Computed values

## tetragonal Sr$_2$FeO$_3$Cl (space group P4/nmm), calculated at 300 K
r2SCAN+U results
lattice thermal conductivity: 3.9 W/(m K)
isotopically pure lattice thermal conductivity: 4.0 W/(m K)
lattice thermal conductivity in 100 nm grains: 3.1 W/(m K)
lattice thermal diffusivity: 1.8 mm²/s
isochoric heat capacity: 2.25 MJ/(m³ K)
heat capacity weighted anharmonic linewidth percent of frequency: 2.8

## Li3Se6Tb2Tm (space group C2/m)
r2SCAN meta-GGA results
energy of formation: -1.96 eV per atom

## Na2InNiF8 (space group P2/m)
rev-vdW-DF2 results
mean distance from the Na site to its 6 nearest neighbours: 2.264 Å

## trigonal SrLaAu$_2$Ga$_2$ (space group P$\bar{3}$m1)
PBEsol+SOC results
calculated band gap: 0.00 eV

## monoclinic MgZnSi$_2$O$_6$ (space group C2/c), calculated at 600 K
r2SCAN meta-GGA results
median speed (heat carriers along the worst direction): 2.2 km/s
median lifetime (heat carriers along the worst direction): 3.0 ps

## monoclinic RbNa$_2$PtF$_8$ (space group P2/m)
r2SCAN shifted to the HSE06 gap results
refractive index at long wavelengths: 1.50
electronic permittivity: 2.25
refractive index at 589 nm: 1.53
birefringence at long wavelengths: 0.115
birefringence at 589 nm: 0.133
onset of direct absorption at 1 per μm: 2.55 eV

## hcp silver (space group P6$_3$/mmc), point defect Nb$_{Ag}$, substitution level 1/36
r2SCAN meta-GGA results
substitution energy: 2.06 eV

## hexagonal Ta$_3$AsP$_2$(11$\bar{2}$0) (space group P$\bar{6}$m2), 6.6 Å slab
HISS results
calculated band gap: 0.28 eV

## tetragonal Sc$_4$NiRh$_3$ (space group P4/mmm)
r2SCAN meta-GGA results
colour CIELAB (L*): 71
colour CIELAB (a*): 10
colour CIELAB (b*): 16
colour CIELAB (C*): 19

## tetragonal SrV$_4$O$_9$ (space group P4/n), neutral point defect Va$_{Sr}$, Sr-rich conditions
r2SCAN+U results
defect formation energy: 7.88 eV

## rhombohedral ZIS (space group R3m), under biaxial strain of +1% in the (0001) plane
PET-OMAD-S+D3(BJ) (machine-learned potential) results
lowest optical phonon at the zone centre (negative if imaginary): 32.29 cm⁻¹

## monoclinic Pb$_2$(PO$_4$)I (space group P2$_1$/c)
r2SCAN shifted to the HSE06 gap results
onset of direct absorption at 1 per μm: 4.01 eV
calculated onset above band gap: 0.24 eV
onset of direct absorption at 10 per μm: 4.35 eV
direct absorption at 589 nm: 0.00 per μm
efficiency of an ideal solar cell 0.5 μm thick by direct absorption: 0.0 %

## orthorhombic SrNbO$_3$
r2SCAN meta-GGA results
energy of formation: -3.10 eV per atom

## HfZrCu2 (space group P4mm)
PET-OMAD-S (machine-learned potential) results
shear modulus (Hill average): 49.47 GPa
Young's modulus (Hill average): 130.4 GPa
elastic constant C11: 156.0 GPa
elastic constant C12: 99.06 GPa
elastic constant C13: 98.63 GPa
elastic constant C33: 175.2 GPa

## triclinic Ni$_2$CoSe$_4$ (space group P$\bar{1}$)
r2SCAN meta-GGA results
mean Bader charge (Ni): 0.48 e
mean Bader charge (Co): 0.57 e
mean Bader charge (Se): -0.38 e

## hexagonal HfRuP (space group P$\bar{6}$2m)
r2SCAN meta-GGA results
states at the Fermi level: 0.70 per eV per atom

## monoclinic Mn$_2$TiS$_4$ (space group C2/m)
r2SCAN meta-GGA results
largest spin moment within a sphere: 4.06 μB

## hexagonal Ti$_4$NiInN$_2$ (space group P$\bar{6}$m2)
r2SCAN meta-GGA results
field gradient Vzz (Ni): 0.43 ×10²¹ V/m²
field gradient's asymmetry (Ni): 0.00
quadrupole coupling size (Ni): 1.68 MHz
highest NQR line (Ni): 0.840 MHz
field gradient Vzz (In): -20.5 ×10²¹ V/m²
field gradient's asymmetry (In): 0.00

## serrabrancaite (MnPO$_4$·H$_2$O)
r2SCAN+U results
calculated band gap: 2.18 eV

## V(110)/Sc$_2$O$_3$(110) (bixbyite structure) stack
r2SCAN+rVV10 results
spacing: 1.66 Å

## cubic YScPtAu (space group F$\bar{4}$3m)
r2SCAN meta-GGA results
states at Fermi level with spin-orbit coupling: 0.54 per eV per atom

## Pbam Pb3O4(110) on Fd-3m Si(111)
r2SCAN+rVV10 with HSE06 band edges results
valence offset (film less substrate): -0.91 eV

## monoclinic Ba$_2$AgAl$_3$ (space group Cm)
r2SCAN meta-GGA results
interband ε2 (0.5 eV): 43
interband ε2 (0.75 eV): 33
interband ε2 (1 eV): 22
interband ε2 (1.25 eV): 18
interband ε2 (1.5 eV): 16
interband ε2 (2 eV): 15

## monoclinic Ti$_2$S$_3$ (titanium(III) sulfide) (space group C2/m)
r2SCAN meta-GGA results
states at the Fermi level: 0.51 per eV per atom

## orthorhombic HfNbAs (space group Pnma)
r2SCAN meta-GGA results
shear modulus: 93 GPa
Young's modulus: 236 GPa

## hexagonal BaCaSn (space group P6$_3$mc)
r2SCAN meta-GGA results
volume: 37.6 Å³ per atom

## orthorhombic Rb$_4$Au$_2$AsP (space group Amm2)
r2SCAN+rVV10 results
electron density of states mass: 0.40 m_e
effective density of conduction states at 300 K: 6.4e+18 per cm³
distance to the next conduction band: 0.53 eV
hole mass: 2.0 m_e
hole density of states mass: 1.8 m_e
effective density of valence states at 300 K: 5.9e+19 per cm³

## monoclinic Sr$_2$W$_3$O$_{10}$ (space group C2/m)
r2SCAN+U results
volume: 12.9 Å³ per atom

## tetragonal GdRu$_2$P$_2$ (space group I4/mmm)
r2SCAN meta-GGA results
field gradient Vzz (Gd): -7.42 ×10²¹ V/m²
field gradient's asymmetry (Gd): 0.00
quadrupole coupling size (Gd): 228 MHz
highest NQR line (Gd): 114 MHz
field gradient Vzz (Ru): 0.49 ×10²¹ V/m²
field gradient's asymmetry (Ru): 0.00

## trigonal Rb$_3$GdSb$_2$O$_6$ (space group P$\bar{3}$m1)
r2SCAN meta-GGA results
mean electron mass: 0.96 electron masses

## rhombohedral Sr$_2$CaPt$_7$Si$_2$ (space group R$\bar{3}$m)
r2SCAN meta-GGA results
states at the Fermi level per eV per atom of its element (Sr 4d): 0.28
states at the Fermi level per eV per atom of its element (Ca 3d): 0.18
states at the Fermi level per eV per atom of its element (Pt 5d): 0.21
states at the Fermi level per eV per atom of its element (Si 3p): 0.30

## triclinic Cu$_2$InAlSe$_3$S (space group P1)
r2SCAN meta-GGA results
electron Frohlich coupling: 0.227
electron polaron binding: 7.0 meV
electron polaron mass: 0.13 m_e
hole Frohlich coupling: 0.600
hole polaron binding: 19 meV
mean longitudinal polar phonon: 31 meV